With DFT (r2SCAN), we obtain for In1 N2 Sb1 Zr4 (P6̄m2) a cell volume per atom of 17.5 Å^3/atom.

Calculations on Al1 Ir2 Si1 Sr2 (P4mm) with MACE-MPA-0 (machine-learned potential) yield a cell volume per atom of 24.2 Å^3/atom.